When B19 TiPd [Pmma] is calculated with DFT (PBE), the ΔEf is -0.54 eV per atom.
When MoRhIr4 [Cmmm, No. 65] is calculated with r2SCAN meta-GGA, the ΔEf is -0.21 eV per atom.
When BaRh3Ga2 [P6/mmm, No. 191] is calculated with r2SCAN meta-GGA, the ΔEf is -0.67 eV per atom.
When YbAg2Se2 [P-3m1] is calculated with r2SCAN meta-GGA, the ΔEf is -0.97 eV per atom.
We ran r2SCAN meta-GGA on NaBiO2 [C2/c, No. 15] and found that its ΔEf is -1.48 eV per atom.
When NaSr2Ca2B3N6 [Fmmm, No. 69] is calculated with rev-vdW-DF2, the ΔEf is -1.24 eV per atom.
We ran DFT-LDA on WTi2C3 [Amm2, No. 38] (remark: doubtful: it includes the strain energy of another functional's geometry) and found that its ΔEf is -0.14 eV per atom.
We ran r2SCAN meta-GGA on YbHf2H7 [I4mm, No. 107] and found that its ΔEf is -0.59 eV per atom.
We ran r2SCAN+U on La2AlVO6 [P21/c] and found that its ΔEf is -3.48 eV per atom.
When Sb2Ga2PAs3 [Pmm2] is calculated with PET-OMAD-S (machine-learned potential), the ΔEf is 0.14 eV per atom.
When LiAgSb [F-43m, No. 216] is calculated with r2SCAN meta-GGA, the ΔEf is -0.30 eV per atom.
We ran PET-OMat-S (machine-learned potential) on NiIr3Co4 [C222, No. 21] and found that its ΔEf is 0.03 eV per atom.
We ran r2SCAN0 on BaHf(PO4)2 [C2/m, No. 12] and found that its ΔEf is -3.18 eV per atom.
When TlCrMo2O8 [P-3m1] is calculated with r2SCAN+U, the ΔEf is -1.94 eV per atom.
When tetragonal BiOI [P4/nmm, No. 129] is calculated with BEEF-vdW, the ΔEf is -1.11 eV per atom.
When Pa3IBr7 [P3m1] is calculated with r2SCAN+rVV10, the ΔEf is -1.45 eV per atom.